Calculated properties

Ti3V3MoCo in R3 by MACE-MPA-0 (machine-learned potential) → unit-cell volume (hexagonal axes) 341.1 Å³, number of formula units Z 3
BaTeO3 in P41, #76 by r²SCAN → conventional cell volume (Z = 4) 376.6 Å³